First-principles data

| compound | space group | method | result |
|---|---|---|---|
| Rb$_2$SeI$_4$ | No. 139 | r2SCAN+rVV10 shifted to the HSE06 gap | RI (long-wavelength limit) 2.18; high-frequency dielectric constant ε$_∞$ 4.77; n at 589 nm 2.43; optical birefringence (λ → ∞) 0.670; Δn at 589 nm 0.953; direct absorption onset at α = 1 μm⁻¹ 2.92 eV |
| Ba3Sb2(PO4)4 | C2/c | r2SCAN shifted to the HSE06 gap | RI (long-wavelength limit) 1.77; high-frequency dielectric constant ε$_∞$ 3.12; n at 589 nm 1.79; optical birefringence (λ → ∞) 0.047; Δn at 589 nm 0.052; Abbe's number 45 |
| VAlLa$_2$O$_6$ | No. 14 | r2SCAN+U shifted to the HSE06 gap | RI (long-wavelength limit) 2.08; high-frequency dielectric constant ε$_∞$ 4.34; n at 589 nm 2.12; optical birefringence (λ → ∞) 0.085; Δn at 589 nm 0.096; Abbe's number 35 |
| MnPbGe$_2$Cl$_8$ | No. 2 | r2SCAN+U+rVV10 shifted to the HSE06 gap | RI (long-wavelength limit) 2.02; high-frequency dielectric constant ε$_∞$ 4.08; n at 589 nm 2.09; optical birefringence (λ → ∞) 0.061; Δn at 589 nm 0.068; Abbe's number 20 |
| C$_{22}$H$_{14}$O$_3$ | No. 2 | r2SCAN+rVV10 shifted to the HSE06 gap | RI (long-wavelength limit) 1.85; high-frequency dielectric constant ε$_∞$ 3.42; n at 589 nm 1.93; optical birefringence (λ → ∞) 0.181; Δn at 589 nm 0.231; Abbe's number 14 |
| osmium tetracarbonyl dichloride | No. 15 | r2SCAN+rVV10 shifted to the HSE06 gap | RI (long-wavelength limit) 1.87; high-frequency dielectric constant ε$_∞$ 3.50; n at 589 nm 1.92; optical birefringence (λ → ∞) 0.038; Δn at 589 nm 0.046; Abbe's number 25 |
| SnCdAg$_2$Te$_4$ | No. 121 | r2SCAN+rVV10 shifted to the HSE06 gap | RI (long-wavelength limit) 3.24; high-frequency dielectric constant ε$_∞$ 10.5; n at 589 nm 2.84; optical birefringence (λ → ∞) 0.106; Δn at 589 nm 0.372; direct absorption onset at α = 1 μm⁻¹ 0.63 eV |
| Th$_2$NBr$_3$ | No. 12 | r2SCAN+rVV10 shifted to the HSE06 gap | RI (long-wavelength limit) 2.97; high-frequency dielectric constant ε$_∞$ 8.83; n at 589 nm 2.57; optical birefringence (λ → ∞) 0.410; Δn at 589 nm 1.252; direct absorption onset at α = 1 μm⁻¹ 0.85 eV |
| ScPrTeO$_6$ | No. 163 | r2SCAN shifted to the HSE06 gap | RI (long-wavelength limit) 1.88; high-frequency dielectric constant ε$_∞$ 3.53; n at 589 nm 1.91; optical birefringence (λ → ∞) 0.053; Δn at 589 nm 0.057; Abbe's number 44 |
| Mn$_3$Sb$_5$O$_9$I$_3$ | No. 2 | r2SCAN+U+rVV10 shifted to the HSE06 gap | RI (long-wavelength limit) 2.22; high-frequency dielectric constant ε$_∞$ 4.91; n at 589 nm 2.33; optical birefringence (λ → ∞) 0.202; Δn at 589 nm 0.270; Abbe's number 14 |
| thallium pentaphosphide | No. 26 | r2SCAN shifted to the HSE06 gap | RI (long-wavelength limit) 3.20; high-frequency dielectric constant ε$_∞$ 10.2; n at 589 nm 3.99; optical birefringence (λ → ∞) 0.126; Δn at 589 nm 0.253; direct absorption onset at α = 1 μm⁻¹ 1.90 eV |
| SnHfMg$_2$N$_4$ | No. 10 | r2SCAN shifted to the HSE06 gap | RI (long-wavelength limit) 2.50; high-frequency dielectric constant ε$_∞$ 6.25; n at 589 nm 2.62; optical birefringence (λ → ∞) 0.161; Δn at 589 nm 0.198; Abbe's number 15 |
| BiAgBr$_4$ | No. 10 | r2SCAN shifted to the HSE06 gap + spin-orbit coupling | RI (long-wavelength limit) 2.30; high-frequency dielectric constant ε$_∞$ 5.30; n at 589 nm 2.51; optical birefringence (λ → ∞) 0.115; Δn at 589 nm 0.203; direct absorption onset at α = 1 μm⁻¹ 1.93 eV |
| Sr$_2$NiB$_2$O$_6$ | No. 12 | r2SCAN+U shifted to the HSE06 gap | RI (long-wavelength limit) 1.76; high-frequency dielectric constant ε$_∞$ 3.11; n at 589 nm 1.78; optical birefringence (λ → ∞) 0.063; Δn at 589 nm 0.065; Abbe's number 59 |
| BiCaSrI | No. 166 | r2SCAN shifted to the HSE06 gap + spin-orbit coupling | RI (long-wavelength limit) 2.46; high-frequency dielectric constant ε$_∞$ 6.03; n at 589 nm 2.95; optical birefringence (λ → ∞) 0.055; Δn at 589 nm 0.221; direct absorption onset at α = 1 μm⁻¹ 2.19 eV |
| BeTlKF$_6$ | No. 11 | r2SCAN shifted to the HSE06 gap | RI (long-wavelength limit) 1.54; high-frequency dielectric constant ε$_∞$ 2.36; n at 589 nm 1.55; optical birefringence (λ → ∞) 0.024; Δn at 589 nm 0.025; Abbe's number 51 |
| C$_9$H$_{14}$O$_5$ | No. 4 | r2SCAN+rVV10 shifted to the HSE06 gap | RI (long-wavelength limit) 1.56; high-frequency dielectric constant ε$_∞$ 2.43; n at 589 nm 1.57; optical birefringence (λ → ∞) 0.038; Δn at 589 nm 0.040; Abbe's number 71 |
| Mg$_{14}$CuYO$_{16}$ | No. 123 | r2SCAN shifted to the HSE06 gap | RI (long-wavelength limit) 1.74; high-frequency dielectric constant ε$_∞$ 3.02; n at 589 nm 1.76; optical birefringence (λ → ∞) 0.012; Δn at 589 nm 0.016; direct absorption onset at α = 1 μm⁻¹ 4.06 eV |
| AmPaO$_4$ | No. 123 | r2SCAN shifted to the HSE06 gap | RI (long-wavelength limit) 2.32; high-frequency dielectric constant ε$_∞$ 5.38; n at 589 nm 2.45; optical birefringence (λ → ∞) 0.031; Δn at 589 nm 0.042; direct absorption onset at α = 1 μm⁻¹ 2.77 eV |
| ZrAuRbTe$_3$ | No. 11 | r2SCAN+rVV10 shifted to the HSE06 gap | RI (long-wavelength limit) 3.18; high-frequency dielectric constant ε$_∞$ 10.1; n at 589 nm 3.56; optical birefringence (λ → ∞) 0.558; Δn at 589 nm 0.869; direct absorption onset at α = 1 μm⁻¹ 0.86 eV |
| ZnErCsSe$_3$ | No. 63 | r2SCAN+rVV10 shifted to the HSE06 gap | RI (long-wavelength limit) 2.29; high-frequency dielectric constant ε$_∞$ 5.26; n at 589 nm 2.42; optical birefringence (λ → ∞) 0.115; Δn at 589 nm 0.146; Abbe's number 14 |
| PbCs$_2$Br$_2$F$_2$ | No. 139 | r2SCAN shifted to the HSE06 gap + spin-orbit coupling | RI (long-wavelength limit) 1.82; high-frequency dielectric constant ε$_∞$ 3.31; n at 589 nm 1.88; optical birefringence (λ → ∞) 0.191; Δn at 589 nm 0.233; Abbe's number 18 |
| Sn$_2$Co$_2$BaO$_7$ | No. 12 | r2SCAN+U shifted to the HSE06 gap | RI (long-wavelength limit) 2.03; high-frequency dielectric constant ε$_∞$ 4.13; n at 589 nm 2.09; optical birefringence (λ → ∞) 0.013; Δn at 589 nm 0.020; direct absorption onset at α = 1 μm⁻¹ 3.20 eV |
| ZnInAlTe2Se2 | C2 | r2SCAN+rVV10 shifted to the HSE06 gap | RI (long-wavelength limit) 2.70; high-frequency dielectric constant ε$_∞$ 7.31; n at 589 nm 3.08; optical birefringence (λ → ∞) 0.163; Δn at 589 nm 0.408; direct absorption onset at α = 1 μm⁻¹ 2.12 eV |
| Zr$_4$Sr$_4$O$_{11}$ | No. 1 | r2SCAN shifted to the HSE06 gap | RI (long-wavelength limit) 2.28; high-frequency dielectric constant ε$_∞$ 5.18; n at 589 nm 1.99; optical birefringence (λ → ∞) 0.117; Δn at 589 nm 0.696; direct absorption onset at α = 1 μm⁻¹ 1.32 eV |
| TiGdBa$_3$S$_6$ | No. 167 | r2SCAN+rVV10 shifted to the HSE06 gap | RI (long-wavelength limit) 2.35; high-frequency dielectric constant ε$_∞$ 5.53; n at 589 nm 2.69; optical birefringence (λ → ∞) 0.216; Δn at 589 nm 0.490; direct absorption onset at α = 1 μm⁻¹ 2.11 eV |
| GaLiRb$_2$Sb$_2$ | No. 72 | r2SCAN+rVV10 shifted to the HSE06 gap | RI (long-wavelength limit) 2.87; high-frequency dielectric constant ε$_∞$ 8.24; n at 589 nm 3.44; optical birefringence (λ → ∞) 0.306; Δn at 589 nm 0.639; direct absorption onset at α = 1 μm⁻¹ 1.55 eV |
| Ba3As4 | Fdd2 | r2SCAN+rVV10 shifted to the HSE06 gap | RI (long-wavelength limit) 3.07; high-frequency dielectric constant ε$_∞$ 9.41; n at 589 nm 3.86; optical birefringence (λ → ∞) 0.451; Δn at 589 nm 1.685; direct absorption onset at α = 1 μm⁻¹ 1.32 eV |
| PdCuKO$_2$ | No. 74 | r2SCAN shifted to the HSE06 gap | RI (long-wavelength limit) 2.18; high-frequency dielectric constant ε$_∞$ 4.77; n at 589 nm 2.33; optical birefringence (λ → ∞) 0.087; Δn at 589 nm 0.121; Abbe's number 9.3 |
| V$_2$RhAg$_2$Se$_6$ | No. 2 | r2SCAN shifted to the HSE06 gap | RI (long-wavelength limit) 3.22; high-frequency dielectric constant ε$_∞$ 10.4; n at 589 nm 4.03; optical birefringence (λ → ∞) 0.319; Δn at 589 nm 1.141; direct absorption onset at α = 1 μm⁻¹ 1.46 eV |
| KZrS2F | P21/m | r2SCAN shifted to the HSE06 gap | RI (long-wavelength limit) 2.18; high-frequency dielectric constant ε$_∞$ 4.77; n at 589 nm 2.36; optical birefringence (λ → ∞) 0.456; Δn at 589 nm 0.661; direct absorption onset at α = 1 μm⁻¹ 2.84 eV |
| BaHfGe2O7 | C2 | r2SCAN shifted to the HSE06 gap | RI (long-wavelength limit) 1.81; high-frequency dielectric constant ε$_∞$ 3.29; n at 589 nm 1.84; optical birefringence (λ → ∞) 0.044; Δn at 589 nm 0.046; Abbe's number 49 |